Crystal; Symmetry; Case; Method; Result
Cs₂SnTe₄; P1̄; -; r2SCAN+rVV10; "shear modulus 5 GPa; Young's modulus 13 GPa"
Sr₅Bi₂OSe; P4/mmm; -; HSE06; "lattice constant a 4.931 Å; lattice constant c 11.90 Å; density 5.458 g/cm³; mean distance to the nearest neighbour 2.966 Å"
ordered Cs₀.₅K₀.₅CoCl₄; P1̄; -; r2SCAN+U+rVV10; "Neel temperature 9.4 K; mean field temperature 14 K; Curie Weiss temperature -14 K; magnon bandwidth 2.2 meV; fastest magnon speed 1.5 km/s; slowest magnon speed 0.59 km/s"
Li11AuZr4Nb4Te8O48; P1; -; r2SCANh; "computed band gap with spin-orbit coupling 2.09 eV; density 5.50 g/cm³; energy above competing phases 36 meV/atom"
U2Ta3Ge4; Pnma; -; r2SCAN; "nearest neighbours (Ta–Ge) 2.63 Å; nearest neighbours (Ge–Ge) 2.66 Å; nearest neighbours (U–Ge) 2.87 Å"
Sr₅Ge₂Sb₂; Cmce; 121Sb Mössbauer parameters; r2SCAN+rVV10; "isomer shift against InSb (Sb) 1.33 mm/s; quadrupole coupling (Sb) 1.00 mm/s; field gradient Vzz (Sb) 2.29 ×10²¹ V/m²; field gradient's asymmetry (Sb) 0.98"
hexagonal MnNiGe; P63/mmc; (10-10) surface, ending in half a plane of Mn over NiGe; r2SCAN; outer atoms move out from slab middle (Mn) -0.23 Å
TiNbAu; P4/nmm; at 8 GPa; r2SCAN; volume 16.5 Å³/atom
Sc₅MgAu₄; P4/mmm; -; r2SCAN; "shear modulus 37.5 GPa; Young's modulus 98.6 GPa; Poisson ratio 0.31; density 8.58 g/cm³; hydrostatic bulk modulus 85.9 GPa; universal anisotropy index 1.3"
K₂PbGeO₄; Pmn2₁; -; r2SCAN; "energy above hull 31 meV/atom; cohesive energy 4.20 eV/atom; density 4.72 g/cm³; formation energy with spin-orbit coupling -1.700 eV/atom"
La3NiIr2Zn3; P-62m; -; r2SCAN; "interband ε2 (3 eV) 14; interband ε2 (5 eV) 7.7"
HfCu4Zn4; I4/mmm; -; r2SCAN; "unscreened plasma energy of free electrons 5.60 eV; least unscreened plasma energy over polarisations 4.32 eV; lowest plasmon 11.76 eV; plasmonic quality −ε1/ε2 at 633 nm 0.25; sunlight absorbed by an opaque piece 34 %; daylight through a 10 nm film 20 %"